r²SCAN predicts that Sm3MnAlS7 (P63) has an electron DOS effective mass of 3.7 m₀, an effective DOS Nc (T = 300 K) of 1.8e+20 cm⁻³, an energy offset of the next same-spin conduction band of 0.01 eV, an effective mass (holes) of 2.4 m₀, a valence band DOS mass of 4.0 m₀ and an effective density of states for holes at T = 300 K of 2e+20 cm⁻³.

GGA-PBEsol gives Fe incorporated on the Co sublattice (FeCo) in CoSnF₆ (R3̄) (1/4 substitution) a calculated energy separation between the highest filled and lowest empty states of 0.000 eV.

r2SCAN+rVV10 gives Ag₂SiTe₃ (Imm2) an ε2 at 3 eV excluding the intraband (Drude) term of 7.6 and an ε2 at 5 eV excluding the intraband (Drude) term of 9.5.

r2SCAN+rVV10 gives C₅H₁₀Cl₂CuN₄ (P1̄) a B0 of 14 GPa.

AM05 gives Ni₄Sn₅Ge₃ (P4̄3m) (remark: doubtful) a density of states within about 0.4 eV of the Fermi energy of 0.371 states/eV per atom.

r²SCAN gives Ba₂NbO(PO₄)₂F (P2₁) a principal EFG component Vzz at the Nb site of -7.52 ×10²¹ V/m², a ηQ(Nb) of 0.24, a Nb NQCC (absolute value) of 58.2 MHz, a highest Nb NQR frequency of 9.65 MHz, a principal EFG component Vzz at the F site of 2.89 ×10²¹ V/m² and a ηQ(F) of 0.93.

r²SCAN gives BaAuGa₂ (R3̄m) a DOS at EF with SOC of 0.68 per eV per atom.

r²SCAN predicts that Zr3PdIn4 (P4/mmm) has a volume-normalised absorption cross-section of a small spherical particle in water over 400–700 nm of 15 μm²/μm³ and a volume-normalised absorption cross-section of a small spherical particle in water over 700–1350 nm of 6.8 μm²/μm³.